DFT results

[r2SCAN] Pd1 Te8 Ti1 Zr2, neutral titanium-on-zirconium antisite defect (Ti_{Zr}) (site 1 of 2) in a sheet, calculated in a cell of 36 atoms: thickness between the outermost atoms = 3.644 Å, average outward movement of the atoms coordinating the defect site = -0.097 Å, maximum host-atom displacement = 0.114 Å